{"formula": "TiTaAlC", "sg": "P6̄m2, No. 187", "xc": "r2SCAN meta-GGA", "reflection dip wavelength λ_dip [nm]": 540, "reflectivity at the dip wavelength [%]": 41}
{"formula": "SrCaAg2", "sg": "P4/mmm", "xc": "r2SCAN meta-GGA", "reflection dip wavelength λ_dip [nm]": 670, "reflectivity at the dip wavelength [%]": 45}